r²SCAN run on TaGeSi [#129] finished: energy above hull = 94 meV/atom, cohesive energy = 5.79 eV/atom, states at Fermi level = 0.41 per eV per atom, unenhanced Sommerfeld coefficient = 2.88 mJ/(mol K²), density = 9.71 g/cm³, formation energy with spin-orbit coupling = -0.291 eV/atom
r2SCAN+U run on Fe2AgBa3O9 [#164] finished: energy above hull = 80 meV/atom, states at Fermi level = 0.18 per eV per atom, unenhanced Sommerfeld coefficient = 6.3 mJ/(mol K²), density = 6.63 g/cm³
r²SCAN run on Al2Mg15Ba2 [#166] finished: energy above hull = 27 meV/atom, cohesive energy = 2.01 eV/atom, states at Fermi level = 0.32 per eV per atom, unenhanced Sommerfeld coefficient = 14.2 mJ/(mol K²), density = 2.37 g/cm³
r2SCAN+rVV10 run on amorphous Si60Al40 oxide (remark: a learned potential made the glass) finished: vibrational entropy at 300 K = 1.70 k_B per atom, zero-point energy = 99.5 meV/atom
r²SCAN run on In4Rh2SrBa [#38] finished: energy above hull = 5 meV/atom, cohesive energy = 3.63 eV/atom, states at Fermi level = 0.45 per eV per atom, unenhanced Sommerfeld coefficient = 8.56 mJ/(mol K²), density = 7.36 g/cm³
r²SCAN run on In3RhTi12 [#123] finished: energy above hull = 45 meV/atom, cohesive energy = 4.53 eV/atom, states at Fermi level = 0.71 per eV per atom, unenhanced Sommerfeld coefficient = 26.9 mJ/(mol K²), density = 5.91 g/cm³
r²SCAN run on Y3CBiN [#164] finished: energy above hull = 124 meV/atom, cohesive energy = 5.57 eV/atom, states at Fermi level = 0.31 per eV per atom, unenhanced Sommerfeld coefficient = 4.38 mJ/(mol K²), density = 6.94 g/cm³, formation energy with spin-orbit coupling = -1.053 eV/atom
PET-MAD, harmonic, at constant volume, on a structure that the potential relaxed and DFT didn't run on WIn2N2 [#194] finished: harmonic heat capacity at 298 K by a learned potential = 101.5 J/(mol K)
r²SCAN run on Al16Rh3 [#68] finished: energy above hull = 3 meV/atom, cohesive energy = 4.33 eV/atom, states at Fermi level = 0.20 per eV per atom, unenhanced Sommerfeld coefficient = 9.1 mJ/(mol K²), density = 3.94 g/cm³
r²SCAN run on Rh3NiLa2As4 [#115] finished: energy above hull = 34 meV/atom, cohesive energy = 5.03 eV/atom, states at Fermi level = 0.61 per eV per atom, unenhanced Sommerfeld coefficient = 14.3 mJ/(mol K²), density = 8.53 g/cm³
r²SCAN run on AlGa4Pd3Ca2 [#115] finished: energy above hull = 71 meV/atom, cohesive energy = 3.82 eV/atom, states at Fermi level = 0.44 per eV per atom, unenhanced Sommerfeld coefficient = 10.3 mJ/(mol K²), density = 6.20 g/cm³
PBEsol+DMFT run on CrTa2HfC3 [#160] finished: electronic heat capacity coefficient γ = 22.743 mJ/(mol K²)
r²SCAN run on NaTmGeO4 [Pnma] finished: vibrational entropy (50 K) = 9.8 J/(mol K), vibrational entropy (100 K) = 37.8 J/(mol K), vibrational entropy (200 K) = 97.3 J/(mol K), vibrational entropy (298 K) = 146.3 J/(mol K), vibrational entropy (600 K) = 251.3 J/(mol K), vibrational entropy (1000 K) = 336.0 J/(mol K)
PET-MAD, harmonic, at constant volume, on a structure that the potential relaxed and DFT didn't run on VHfAlO6 [#33] finished: harmonic heat capacity at 298 K by a learned potential = 157.5 J/(mol K)
PBEsol run on HfSnSi2O8 [#12] finished: lowest optical phonon at the zone centre (negative if imaginary) = 95.30 cm⁻¹, mean electronic relative permittivity = 4.197, mean linear thermal expansion coefficient at 300 K = 4.271 10⁻⁶/K, mean Grüneisen parameter at 300 K = 1.110, heat capacity at constant pressure at 300 K = 208.2 J/(mol K), entropy at 298.15 K = 174.4 J/(mol K)
r²SCAN run on Hg3Rb4F12 [#166] finished: energy above hull = 7 meV/atom, cohesive energy = 2.88 eV/atom, states at Fermi level = 0.27 per eV per atom, unenhanced Sommerfeld coefficient = 12.0 mJ/(mol K²), density = 5.82 g/cm³, formation energy with spin-orbit coupling = -2.093 eV/atom